Simulation summary

| Compound | Space group | Method | Strongest infrared line [cm-1] | Strongest infrared line's intensity [km/mol] | Total infrared intensity [km/mol] | Highest polar longitudinal frequency [cm-1] |
|---|---|---|---|---|---|---|
| Ba3HfSn2O9 | #164 | r2SCAN | 259 | 3678 | 13552 | 739 |
| Te3SeO8 | #2 | r²SCAN+rVV10 and r²SCAN | 584 | 2293 | 12616 | 824 |